Computed values

Mg4SnTe5 (Immm) by MS1 -> conventional cell volume (20 atoms) 550.6 Å³
parawollastonite-type CdSiO<sub>3</sub> by DFT-PBE -> conventional cell volume 793.8 Å³, number of formula units Z 12
TaCo<sub>4</sub>Au (F-43m) by TM (remark: doubtful) -> conventional cell volume 297.9 Å³, number of formula units Z 4
HoIrAl (Pnma) by DFT-PBE -> conventional cell volume 229.1 Å³, number of atoms in the cell 12